According to DFT-r2SCAN, La2PdCu3P4 (space group No. 115) has a lanthanum electric field gradient (Vzz) of 1.07 ×10²¹ V/m², a La quadrupolar asymmetry parameter ηQ of 0.76, an unsigned quadrupole coupling constant (QCC) of La of 5.31 MHz and a highest NQR transition frequency for La of 1.07 MHz.

According to r²SCAN+U, BaLa2Mn2O7 (space group I4/mmm) has a barium electric field gradient (Vzz) of 7.84 ×10²¹ V/m², a Ba quadrupolar asymmetry parameter ηQ of 0.00, an unsigned quadrupole coupling constant (QCC) of Ba of 44.7 MHz, a highest NQR transition frequency for Ba of 22.4 MHz, a lanthanum electric field gradient (Vzz) of -15.7 ×10²¹ V/m² and a La quadrupolar asymmetry parameter ηQ of 0.00.

According to DFT-r2SCAN, Fe2RuPt9 (space group P4/mmm) has an iron electric field gradient (Vzz) of -1.27 ×10²¹ V/m², a Fe quadrupolar asymmetry parameter ηQ of 0.00, a ruthenium electric field gradient (Vzz) of -2.41 ×10²¹ V/m², a Ru quadrupolar asymmetry parameter ηQ of 0.00, an unsigned quadrupole coupling constant (QCC) of Ru of 26.8 MHz and a highest NQR transition frequency for Ru of 8.04 MHz.

According to DFT-r2SCAN, YSc2SnC (space group P4/mmm) has a tin electric field gradient (Vzz) of 6.67 ×10²¹ V/m², a Sn quadrupolar asymmetry parameter ηQ of 0.00, a carbon electric field gradient (Vzz) of 0.06 ×10²¹ V/m² and a C quadrupolar asymmetry parameter ηQ of 0.00.

At the r²SCAN+rVV10 level, GaSb (gallium antimonide) (space group No. 166) shows a gallium electric field gradient (Vzz) of -5.51 ×10²¹ V/m², a Ga quadrupolar asymmetry parameter ηQ of 0.00, an unsigned quadrupole coupling constant (QCC) of Ga of 22.8 MHz, a highest NQR transition frequency for Ga of 11.4 MHz, an antimony electric field gradient (Vzz) of 23.1 ×10²¹ V/m² and a Sb quadrupolar asymmetry parameter ηQ of 0.00.

According to DFT-r2SCAN, Sc8CoAu2 (space group No. 12) has a cobalt electric field gradient (Vzz) of -2.93 ×10²¹ V/m², a Co quadrupolar asymmetry parameter ηQ of 0.53, an unsigned quadrupole coupling constant (QCC) of Co of 29.8 MHz and a highest NQR transition frequency for Co of 6.19 MHz.

According to r²SCAN+U, Ba3Co3(TeO6)(PO4)2 (space group P321) has a barium electric field gradient (Vzz) of -4.91 ×10²¹ V/m², a Ba quadrupolar asymmetry parameter ηQ of 0.96, an unsigned quadrupole coupling constant (QCC) of Ba of 28.0 MHz, a highest NQR transition frequency for Ba of 16.0 MHz, a cobalt electric field gradient (Vzz) of 5.79 ×10²¹ V/m² and a Co quadrupolar asymmetry parameter ηQ of 0.28.

According to DFT-r2SCAN, EuAgP (space group No. 194) has a phosphorus electric field gradient (Vzz) of -3.93 ×10²¹ V/m² and a P quadrupolar asymmetry parameter ηQ of 0.00.

According to DFT-r2SCAN, RbPtPb2 (space group No. 63) has a rubidium electric field gradient (Vzz) of -4.43 ×10²¹ V/m², a Rb quadrupolar asymmetry parameter ηQ of 0.73, an unsigned quadrupole coupling constant (QCC) of Rb of 14.3 MHz, a highest NQR transition frequency for Rb of 7.75 MHz, a lead electric field gradient (Vzz) of 7.26 ×10²¹ V/m² and a Pb quadrupolar asymmetry parameter ηQ of 0.42.

According to r²SCAN+rVV10, KTl2VS4 (space group No. 31) has a potassium electric field gradient (Vzz) of 0.87 ×10²¹ V/m², a K quadrupolar asymmetry parameter ηQ of 0.77, an unsigned quadrupole coupling constant (QCC) of K of 1.27 MHz, a highest NQR transition frequency for K of 0.697 MHz, a thallium electric field gradient (Vzz) of -15.6 ×10²¹ V/m² and a Tl quadrupolar asymmetry parameter ηQ of 0.34.

According to r²SCAN+rVV10, PbZnO2 (space group No. 31) has a lead electric field gradient (Vzz) of -30.0 ×10²¹ V/m², a Pb quadrupolar asymmetry parameter ηQ of 0.87, a zinc electric field gradient (Vzz) of 4.31 ×10²¹ V/m², a Zn quadrupolar asymmetry parameter ηQ of 0.81, an unsigned quadrupole coupling constant (QCC) of Zn of 12.7 MHz and a highest NQR transition frequency for Zn of 3.47 MHz.

At the r²SCAN+rVV10 level, ZnRe2O8·4H2O (space group P-1) shows a zinc electric field gradient (Vzz) of 5.15 ×10²¹ V/m², a Zn quadrupolar asymmetry parameter ηQ of 0.37, an unsigned quadrupole coupling constant (QCC) of Zn of 15.2 MHz, a highest NQR transition frequency for Zn of 4.44 MHz, a rhenium electric field gradient (Vzz) of -3.97 ×10²¹ V/m² and a Re quadrupolar asymmetry parameter ηQ of 0.72.

According to DFT-r2SCAN, Y2TiIr4Ga3 (space group P-4m2) has an yttrium electric field gradient (Vzz) of 0.75 ×10²¹ V/m², an Y quadrupolar asymmetry parameter ηQ of 0.58, a titanium electric field gradient (Vzz) of 0.37 ×10²¹ V/m², a Ti quadrupolar asymmetry parameter ηQ of 0.00, an unsigned quadrupole coupling constant (QCC) of Ti of 2.22 MHz and a highest NQR transition frequency for Ti of 0.477 MHz.

According to r²SCAN+rVV10, LiInSnSe4 (space group No. 82) has a lithium electric field gradient (Vzz) of 0.02 ×10²¹ V/m², a Li quadrupolar asymmetry parameter ηQ of 0.00, an unsigned quadrupole coupling constant (QCC) of Li of 0.019 MHz, a highest NQR transition frequency for Li of 0.010 MHz, an indium electric field gradient (Vzz) of 0.165 ×10²¹ V/m² and an In quadrupolar asymmetry parameter ηQ of 0.00.

According to DFT-r2SCAN, Zr13Rh2 (space group No. 2) has a rhodium electric field gradient (Vzz) of 6.97 ×10²¹ V/m² and a Rh quadrupolar asymmetry parameter ηQ of 0.25.

According to DFT-r2SCAN, Ca2Cu3ZnSn4 (space group P-4m2) has a calcium electric field gradient (Vzz) of 1.22 ×10²¹ V/m², a Ca quadrupolar asymmetry parameter ηQ of 0.26, an unsigned quadrupole coupling constant (QCC) of Ca of 1.20 MHz, a highest NQR transition frequency for Ca of 0.256 MHz, a zinc electric field gradient (Vzz) of -1.63 ×10²¹ V/m² and a Zn quadrupolar asymmetry parameter ηQ of 0.00.

At the DFT-r2SCAN level, Y2CuIn (space group No. 123) shows an indium electric field gradient (Vzz) of -8.64 ×10²¹ V/m², an In quadrupolar asymmetry parameter ηQ of 0.00, an unsigned quadrupole coupling constant (QCC) of In of 161 MHz and a highest NQR transition frequency for In of 26.9 MHz.

At the r²SCAN+rVV10 level, Sr3TaP3O (space group No. 62) shows a tantalum electric field gradient (Vzz) of -14.1 ×10²¹ V/m², a Ta quadrupolar asymmetry parameter ηQ of 0.41, an unsigned quadrupole coupling constant (QCC) of Ta of 1083 MHz, a highest NQR transition frequency for Ta of 228 MHz, an oxygen electric field gradient (Vzz) of -0.43 ×10²¹ V/m² and an O quadrupolar asymmetry parameter ηQ of 0.07.

At the DFT-r2SCAN level, HfO2 (hafnium oxide) (space group No. 18) shows a hafnium electric field gradient (Vzz) of 34.4 ×10²¹ V/m², a Hf quadrupolar asymmetry parameter ηQ of 0.33, an unsigned quadrupole coupling constant (QCC) of Hf of 2804 MHz and a highest NQR transition frequency for Hf of 594 MHz.

According to DFT-r2SCAN, La8RhIr3Au3 (space group No. 166) has a rhodium electric field gradient (Vzz) of -2.20 ×10²¹ V/m² and a Rh quadrupolar asymmetry parameter ηQ of 0.00.

At the DFT-r2SCAN level, PdTi2S4 (space group No. 227) shows a palladium electric field gradient (Vzz) of 0.00 ×10²¹ V/m², a titanium electric field gradient (Vzz) of 0.00 ×10²¹ V/m², a sulfur electric field gradient (Vzz) of 2.36 ×10²¹ V/m², a S quadrupolar asymmetry parameter ηQ of 0.00, an unsigned quadrupole coupling constant (QCC) of S of 3.96 MHz and a highest NQR transition frequency for S of 1.98 MHz.

According to DFT-r2SCAN, SrGeO2S (space group Cmcm) has a sulfur electric field gradient (Vzz) of 13.4 ×10²¹ V/m², a S quadrupolar asymmetry parameter ηQ of 0.12, an unsigned quadrupole coupling constant (QCC) of S of 22.5 MHz and a highest NQR transition frequency for S of 11.3 MHz.

At the DFT-r2SCAN level, BaGd2Si2S8 (space group No. 9) shows a barium electric field gradient (Vzz) of 5.92 ×10²¹ V/m², a Ba quadrupolar asymmetry parameter ηQ of 0.45, an unsigned quadrupole coupling constant (QCC) of Ba of 33.8 MHz and a highest NQR transition frequency for Ba of 17.5 MHz.

According to DFT-r2SCAN, K2MgF4 (space group I4/mmm) has a potassium electric field gradient (Vzz) of -0.62 ×10²¹ V/m², a K quadrupolar asymmetry parameter ηQ of 0.00, an unsigned quadrupole coupling constant (QCC) of K of 0.905 MHz, a highest NQR transition frequency for K of 0.453 MHz, a magnesium electric field gradient (Vzz) of -0.23 ×10²¹ V/m² and a Mg quadrupolar asymmetry parameter ηQ of 0.00.

At the DFT-r2SCAN level, MgHfAu2 (space group P4/mmm) shows a magnesium electric field gradient (Vzz) of 0.25 ×10²¹ V/m², a Mg quadrupolar asymmetry parameter ηQ of 0.00, an unsigned quadrupole coupling constant (QCC) of Mg of 1.18 MHz, a highest NQR transition frequency for Mg of 0.354 MHz and a Hf quadrupolar asymmetry parameter ηQ of 0.00.

At the DFT-r2SCAN level, BaMg2Zr2O7 (space group No. 139) shows a barium electric field gradient (Vzz) of -3.97 ×10²¹ V/m², a Ba quadrupolar asymmetry parameter ηQ of 0.00, an unsigned quadrupole coupling constant (QCC) of Ba of 22.7 MHz, a highest NQR transition frequency for Ba of 11.3 MHz, a magnesium electric field gradient (Vzz) of 1.10 ×10²¹ V/m² and a Mg quadrupolar asymmetry parameter ηQ of 0.00.

At the r²SCAN+rVV10 level, CsSmCdSe3 (space group No. 63) shows a cesium electric field gradient (Vzz) of 4.37 ×10²¹ V/m², a Cs quadrupolar asymmetry parameter ηQ of 0.19, an unsigned quadrupole coupling constant (QCC) of Cs of 0.363 MHz, a highest NQR transition frequency for Cs of 0.077 MHz, a cadmium electric field gradient (Vzz) of -7.21 ×10²¹ V/m² and a Cd quadrupolar asymmetry parameter ηQ of 0.06.

According to DFT-r2SCAN, SrMg22Ga6 (space group No. 225) has a strontium electric field gradient (Vzz) of 0.00 ×10²¹ V/m², a gallium electric field gradient (Vzz) of -2.73 ×10²¹ V/m², a Ga quadrupolar asymmetry parameter ηQ of 0.00, an unsigned quadrupole coupling constant (QCC) of Ga of 11.3 MHz and a highest NQR transition frequency for Ga of 5.64 MHz.

At the DFT-r2SCAN level, Zr2Ti3Sn4 (space group No. 14) shows a zirconium electric field gradient (Vzz) of 2.65 ×10²¹ V/m², a Zr quadrupolar asymmetry parameter ηQ of 0.77, an unsigned quadrupole coupling constant (QCC) of Zr of 11.3 MHz and a highest NQR transition frequency for Zr of 3.10 MHz.

At the DFT-r2SCAN level, LaPtGa2Al (space group Imm2) shows a lanthanum electric field gradient (Vzz) of 8.34 ×10²¹ V/m², a La quadrupolar asymmetry parameter ηQ of 0.01, an unsigned quadrupole coupling constant (QCC) of La of 41.6 MHz, a highest NQR transition frequency for La of 8.91 MHz, an aluminum electric field gradient (Vzz) of 3.22 ×10²¹ V/m² and an Al quadrupolar asymmetry parameter ηQ of 0.07.

At the DFT-r2SCAN level, WMnP2 (space group No. 194) shows a tungsten electric field gradient (Vzz) of -10.1 ×10²¹ V/m², a W quadrupolar asymmetry parameter ηQ of 0.00, a manganese electric field gradient (Vzz) of -2.83 ×10²¹ V/m², a Mn quadrupolar asymmetry parameter ηQ of 0.00, an unsigned quadrupole coupling constant (QCC) of Mn of 22.6 MHz and a highest NQR transition frequency for Mn of 6.78 MHz.

At the DFT-r2SCAN level, SrGaAsO (space group No. 186) shows an oxygen electric field gradient (Vzz) of 6.21 ×10²¹ V/m², an O quadrupolar asymmetry parameter ηQ of 0.00, an unsigned quadrupole coupling constant (QCC) of O of 3.84 MHz and a highest NQR transition frequency for O of 1.15 MHz.